HSE06 gives V<sub>N</sub> in wurtzite gallium(III) nitride a metastable E(3+/2+) - E<sub>VBM</sub> of 0.47 eV, a metastable E<sub>CBM</sub> - E(3+/2+) of 2.73 eV, a metastable E(2+/+) - E<sub>VBM</sub> of 0.38 eV and a metastable E<sub>CBM</sub> - E(2+/+) of 2.81 eV.
r2SCAN predicts that the Hf<sub>Zr</sub>–Ge<sub>Zr</sub> pair in monoclinic zirconium dioxide (space group P2<sub>1</sub>/c) has a metastable E(0/-) - E<sub>VBM</sub> of 3.23 eV and a metastable E(-/2-) - E<sub>VBM</sub> of 2.84 eV.
r2SCAN gives the Sn<sub>C</sub>–Si<sub>C</sub> pair in diamond (carbon) a metastable E(0/-) - E<sub>VBM</sub> of 3.98 eV.
HSE06 gives the V<sub>Zr</sub>–Si<sub>Hf</sub> pair in HZO (space group Pc) (atomically ordered alloy) (remark: Si_Hf–v_Zr(-4) may not be converged; Si_Hf–v_Zr can rearrange into a lower defect) a metastable E(3-/4-) - E<sub>VBM</sub> of 1.51 eV and a metastable E<sub>CBM</sub> - E(3-/4-) of 4.07 eV.